Within r2SCAN+rVV10, AgSb (Cmcm) is found to have an electric field gradient (EFG) Vzz at silver nuclei of 0.79 ×10²¹ V/m², a (Vxx − Vyy)/Vzz at the Ag site of 0.06, an electric field gradient (EFG) Vzz at antimony nuclei of 6.32 ×10²¹ V/m², a (Vxx − Vyy)/Vzz at the Sb site of 0.50, a size of the Sb NMR quadrupolar coupling CQ of 83.0 MHz and a maximum antimony nuclear quadrupole resonance (NQR) frequency of 23.8 MHz.